DFT results

Task: estimate the r2SCAN+rVV10 result for Cs2PdAs2 (Cmcm).
Answer: V/N 33.1 A^3/atom

Q: What does r²SCAN give for Fe6Ni5Cu (Cmmm)?
A: The magnetization is 1.79 T and the spin polarisation P(EF) is -47 %.

Task: estimate the r²SCAN result for CaCo2ZnGe2 (P-3m1).
Answer: nearest-neighbour bond length d(Co–Ge) 2.39 angstrom, nearest-neighbour bond length d(Co–Zn) 2.49 angstrom and nearest-neighbour bond length d(Ca–Ge) 3.04 angstrom

Task: estimate the HSE result for CaGeSiO5 (C2/c).
Answer: calculated direct gap Eg^dir 5.87 eV and calculated Eg (with SOC) 5.73 eV

Task: estimate the r²SCAN result for Au2ZrGe (P4/mmm).
Answer: n(Au 5d) per atom summed over filled states 9.6, barycentre of the filled part of the Au 5d band referenced to the Fermi energy -4.74 eV, n(Zr 4d) per atom summed over filled states 3.2, barycentre of the filled part of the Zr 4d band referenced to the Fermi energy -2.56 eV, n(Ge 4s) per atom summed over filled states 1.5 and barycentre of the filled part of the Ge 4s band referenced to the Fermi energy -8.51 eV

Q: What does r2SCAN and r2SCAN+rVV10 give for YInGeS4 (P2_1)?
A: The total (electronic + ionic) dielectric constant is 18.9.

Q: What does r2SCAN + SOC give for hole-type charge carriers in Bi3ScO6 (R-3)?
A: The maximum PF/τ at 300 K is 12 ×10¹⁰ W/(m K² s), the maximum PF/τ at 600 K is 15 ×10¹⁰ W/(m K² s) and the maximum PF/τ at 900 K is 16 ×10¹⁰ W/(m K² s).

Q: What does r2SCAN+D3(BJ) give for Sn2TeS6 (P-31m)?
A: The formation energy from the elements is -0.37 eV/atom.

Task: estimate the PET-MAD-S 1.6 (machine-learned potential) result for Ti2V2C3 (C2/m) (under biaxial strain of -1.5% in the (001) plane).
Answer: strain energy per atom 6.004 meV/atom and mean biaxial stress (tension positive) -6.303 GPa

Q: What does r²SCAN give for Zr2W2C3 (C2/m)?
A: The color coordinate L* is 75, the a* (CIELAB colour) is -2, the CIELAB b* (+ yellow, − blue) is 2 and the CIELAB chroma C* is 3.

Task: estimate the r2SCAN + SOC result for hole-type charge carriers in K2CaV2O7 (P-1) (remark: The holes are so heavy that they may hop rather than move in bands, which the calculation assumes).
Answer: thermoelectric power at 300 K and a carrier density of 1e+18 cm⁻³ 718 μV/K, thermoelectric power at 300 K and a carrier density of 1e+19 cm⁻³ 520 μV/K, thermoelectric power at 300 K and a carrier density of 1e+20 cm⁻³ 321 μV/K and thermoelectric power at 300 K and a carrier density of 1e+21 cm⁻³ 123 μV/K

Q: What does GGA-PBEsol give for CrTe (I-4m2) (remark: not the ground state)?
A: The density of electronic states g(E) within roughly 0.4 eV on either side of the Fermi level is 0.438 states/eV per atom, the maximum atom-resolved spin moment is 3.505 μ_B, the magneto-crystalline anisotropy energy per atom (positive values indicate an easy axis) is 0.351 meV/atom, the magnetocrystalline anisotropy energy per unit volume (positive values favor an easy axis) is 2.241 MJ/m³ and the orbital magnetic moment μL of the most magnetic species is 0.027 μ_B.
Experiment gives CrTe (NiAs type, P63/mmc) an ordered moment of 2.45 μB (for Cr). Experiment gives CrTe (hexagonal, P63/mmc) a magnetic anisotropy constant of -0.15 MJ/m³ (283 K, K1).

Q: What does r²SCAN give for NbO(PO4) (Pna2_1)?
A: The second-order elastic constant C11 is 202 GPa, the second-order elastic constant C12 is 43.7 GPa, the second-order elastic constant C13 is 14.8 GPa, the second-order elastic constant C22 is 113 GPa, the second-order elastic constant C23 is 3.7 GPa and the second-order elastic constant C33 is 105 GPa.

Q: What does r2SCAN+U give for GdMgFe2O6 (P1)?
A: The effective mass of holes at an angle of 9° to [110] is 0.86 m0 and the effective mass of holes at an angle of 13° to [1−10] is 1.0 m0.

Task: estimate the rVV10 result for C5FeSe5 (C2/c) (under biaxial strain of +1% in the (100) plane).
Answer: harmonic mean of the directional hole effective masses 1.124 m0, strain energy per atom 0.225 meV/atom and mean biaxial stress (tension positive) 0.155 GPa

Task: estimate the r2SCAN + SOC result for HfTiMnCo (P4mm).
Answer: Mn orbital magnetic moment (spin quantization axis along c) 0.002 μ_B, Co orbital magnetic moment (spin quantization axis along c) 0.045 μ_B and local orbital moment on Ti for spin quantisation along the a axis -0.005 μ_B